Crystal  Symmetry  Functional  Drude plasma frequency [eV]  rms Fermi velocity ⟨v_F²⟩^(1/2) [×10⁵ m/s]  Figure of merit ρ_0λ [×10⁻¹⁶ Ω m²]  Smallest intraband plasma frequency [eV]  Maximum Drude plasma frequency [eV]  Resistivity–mean free path product along the best axis [×10⁻¹⁶ Ω m²]
Sc3N2  R-3m  r2SCAN  2.82  2.78  19.2  2.02  3.14  15.9
V4ZnC2S  P-6m2  r2SCAN  3.29  2.56  13.0  3.23  3.32  12.6